DFT results

## K3OI in Pm-3m
r2SCAN+rVV10 results
vibrational Helmholtz free energy at 50 K: 23 meV atom⁻¹
vibrational Helmholtz free energy at 100 K: 16 meV atom⁻¹
vibrational Helmholtz free energy at 200 K: -10 meV atom⁻¹
vibrational Helmholtz free energy at 298 K: -48 meV atom⁻¹
vibrational Helmholtz free energy at 600 K: -208 meV atom⁻¹
vibrational Helmholtz free energy at 1000 K: -479 meV atom⁻¹

## Ba3Y(BO3)3 in R-3
r²SCAN results
vibrational Helmholtz free energy at 50 K: 83 meV atom⁻¹
vibrational Helmholtz free energy at 100 K: 81 meV atom⁻¹
vibrational Helmholtz free energy at 200 K: 70 meV atom⁻¹
vibrational Helmholtz free energy at 298 K: 51 meV atom⁻¹
vibrational Helmholtz free energy at 600 K: -38 meV atom⁻¹
vibrational Helmholtz free energy at 1000 K: -209 meV atom⁻¹

## Ti3NbN4 in Pm-3m
r²SCAN results
vibrational Helmholtz free energy at 50 K: 67 meV atom⁻¹
vibrational Helmholtz free energy at 100 K: 66 meV atom⁻¹
vibrational Helmholtz free energy at 200 K: 59 meV atom⁻¹
vibrational Helmholtz free energy at 298 K: 44 meV atom⁻¹
vibrational Helmholtz free energy at 600 K: -37 meV atom⁻¹
vibrational Helmholtz free energy at 1000 K: -201 meV atom⁻¹

## chalcopyrite zinc tin phosphide in I-42d
r²SCAN results
vibrational Helmholtz free energy at 50 K: 40 meV atom⁻¹
vibrational Helmholtz free energy at 100 K: 37 meV atom⁻¹
vibrational Helmholtz free energy at 200 K: 21 meV atom⁻¹
vibrational Helmholtz free energy at 298 K: -4 meV atom⁻¹
vibrational Helmholtz free energy at 600 K: -124 meV atom⁻¹
vibrational Helmholtz free energy at 1000 K: -341 meV atom⁻¹